crystal & space group & functional & result \\
\hline
orthorhombic Sm3GaO6 & Cmc2_1 & r²SCAN & unit-cell volume 570.0 Å³; number of atoms in the cell 40 \\
hexagonal SrAgBi & P6_3/mmc & optB88-vdW & unit-cell volume 182.1 Å³; number of formula units Z 2 \\
AgBeAlTe3 & Cc & r2SCAN+rVV10 & conventional cell volume (Z = 4) 658.8 Å³ \\
Cu2SnSb & P-6m2 & HISS+SOC & unit cell volume 76.38 Å³; number of atoms in the cell 4; volume per atom 19.09 Å³ \\
rhombohedral ordered CdSe0.5Te0.5 & R-3m & LDA & unit-cell volume (hexagonal axes, 12 atoms) 288.3 Å³; volume per atom 24.02 Å³ \\
orthorhombic ordered Mg0.5Zn0.5O & Pmc2_1 & HSE & unit cell volume (8 atoms) 94.96 Å³; volume per atom 11.87 Å³ \\
3R-GaSe & - & r2SCAN+D3(BJ) & volume of the conventional unit cell (hexagonal axes) 294.4 Å³; number of atoms in the cell 12 \\
orthorhombic Be2PN3 & Cmc2_1 & r²SCAN & volume of the conventional unit cell 187.4 Å³; number of atoms in the cell 24 \\
BaK2SnS2Se2 & C2 & GGA-PBEsol & unit cell volume (16 atoms) 529.9 Å³; volume per atom 33.12 Å³ \\
tetragonal Ta5Mn4Fe & P4/mmm & GGA-PBEsol & volume of the unit cell 138.4 Å³; number of atoms in the cell 10; volume per atom 13.84 Å³ \\
monoclinic Sn3S2I2 & C2/m & GGA-PBEsol & volume of the unit cell 450.2 Å³; number of formula units Z 2; volume per atom 32.16 Å³ \\
Mg2RhPt & Fm-3m & r²SCAN & volume of the conventional unit cell 239.5 Å³; number of formula units Z 4 \\